DFT results

crystal & space group & functional & result \\
\hline
LaSi$_{2}$P$_{6}$ & Cmc2$_{1}$, orthorhombic & DFT (r2SCAN) & volume of the conventional unit cell (Z = 16) 3027 Å³ \\
LiMg14Ti & Amm2 & PET-OMat-S (machine-learned potential) & volume of the conventional unit cell (32 atoms) 705.8 Å³ \\